DFT results

With r²SCAN, we obtain for amorphous SiO2/largely crystalline HfO2 with an oxide layer of 75% C and 25% Al (remark: a learned potential made the glass) a ΔVth of -0.354 V, an added thickness of 3.407 Å and a per-cation energy referenced to the corresponding crystalline oxide of 0.011 eV.
With r²SCAN, we obtain for amorphous SiO2/largely crystalline HfO2 with an oxide layer of 75% Rb and 25% Ta (remark: a learned potential made the glass) a ΔVth of -1.514 V, an added thickness of 3.031 Å and a per-cation energy referenced to the corresponding crystalline oxide of -1.534 eV.